Simulation summary

Cs2CrF5 in P4/mmm was studied in HSE, where its total magnetic moment per formula unit equals 0.00 Bohr magnetons.
PdHgAl in P4mm was studied in r²SCAN, where its total magnetic moment per formula unit equals 0.00 Bohr magnetons.
Within HSE, Fe2O(AsO4) in C2/c is found to have a total magnetic moment per formula unit of 0.00 Bohr magnetons.
Within r²SCANh, BaIn2O4 in P63 is found to have a total magnetic moment per formula unit of 0.00 Bohr magnetons.
Within r²SCANh, Ge3P4 in P-43m is found to have a total magnetic moment per formula unit of 0.00 Bohr magnetons.
Within HSE, LaYNb2O2N4 in Pmc21 is found to have a total magnetic moment per formula unit of 0.00 Bohr magnetons.
Within r²SCAN, MgAl2O4 in P2/c is found to have a total magnetic moment per formula unit of 0.00 Bohr magnetons.
Within vdW-DF-cx, WMoTe4 in Pnma is found to have a total magnetic moment per formula unit of 0.00 Bohr magnetons.
Within GGA-PBE, BaF2 in P-62m is found to have a total magnetic moment per formula unit of 0.00 Bohr magnetons.
Within GGA-PBEsol, W3MoCu2Co10 in P4/mmm (remark: another spin order may be lower) is found to have a total magnetic moment per formula unit of 2.17 Bohr magnetons.
Within r²SCAN, Ho5Th3S6 in R-3m (remark: 4f moments left out) is found to have a total magnetic moment per formula unit of 0.00 Bohr magnetons.
Ni6CuZn2 in C2/m was studied in r²SCAN, where its total magnetic moment per formula unit equals 1.90 Bohr magnetons.
AlVAs2I2 in Cm was studied in PBE+D3(BJ) (remark: another spin order may be lower), where its total magnetic moment per formula unit equals 0.89 Bohr magnetons.
Within r²SCAN+U, FeRuO4 in P21/c is found to have a total magnetic moment per formula unit of 0.00 Bohr magnetons.
CsPuVS4 in P21/m was studied in r²SCAN+rVV10, where its total magnetic moment per formula unit equals 6.00 Bohr magnetons.
Within r²SCANh, Sr2MgZn(CN2)4 in Pban is found to have a total magnetic moment per formula unit of 0.00 Bohr magnetons.
Li2AgB2 in P-3m1 was studied in r²SCAN, where its total magnetic moment per formula unit equals 0.00 Bohr magnetons.
CoNb2S4 in Pc was studied in r²SCAN+rVV10, where its total magnetic moment per formula unit equals 0.00 Bohr magnetons.
Within r²SCAN, CaTiN2 in I-42d is found to have a total magnetic moment per formula unit of 0.00 Bohr magnetons.
MgRu4Sn3 in I4/mmm was studied in r²SCAN, where its total magnetic moment per formula unit equals 0.00 Bohr magnetons.
Within r²SCAN0, KYbW2O8 in C2/c (remark: in its own antiferromagnetic order) is found to have a total magnetic moment per formula unit of 0.00 Bohr magnetons.
Within r²SCAN, Ba6IrAu in C2/m is found to have a total magnetic moment per formula unit of 0.00 Bohr magnetons.
MoNiSi in F-43m was studied in GGA-PBEsol (remark: another spin order may be lower), where its total magnetic moment per formula unit equals 1.36 Bohr magnetons.
Within r²SCAN, BaIr2B2 in I4/mmm is found to have a total magnetic moment per formula unit of 0.00 Bohr magnetons.